First-principles data

Crystal & Space group & Functional & Result \\
\hline
Y2Bi4O9 & C222 & r²SCAN & unit-cell volume (30 atoms) 492.6 Å³; volume per atom 16.42 Å³ \\
FeNiF4 & Cmmm, orthorhombic & GGA-PBE & unit cell volume 144.2 Å³; number of atoms in the cell 12 \\
Fe3Ni2 & C2/m & GGA-PBEsol & volume of the unit cell (Z = 2) 109.0 Å³ \\
Cu3Au-type PdCu3 & - & PET-OMat-S (machine-learned potential) & cell volume (4 atoms) 51.06 Å³; volume per atom 12.77 Å³ \\